First-principles data

PET-OMat-S (machine-learned potential) run on ScNbMoGa in P4mm, #99 finished: conventional cell volume = 71.10 Å³, number of atoms in the cell = 4
PBE run on KRbCu2O3 in R-3m, #166 finished: conventional cell volume (hexagonal axes, Z = 3) = 533.9 Å³
BEEF-vdW run on BaCa3S4 in Cmmm, #65 finished: conventional cell volume = 420.0 Å³, number of formula units Z = 2
r2SCAN run on MgReF6 in R-3, #148 finished: conventional cell volume (hexagonal axes, Z = 3) = 316.1 Å³